Calculated properties

| formula | symmetry | theory | Cv (r2SCAN, harmonic, T = 298 K) [J/(mol K)] |
|---|---|---|---|
| SrSi6N8 | Imm2 | r2SCAN, harmonic, at constant volume | 216 |
| In3Se4 | R-3m | r2SCAN+rVV10, harmonic, at constant volume | 168.7 |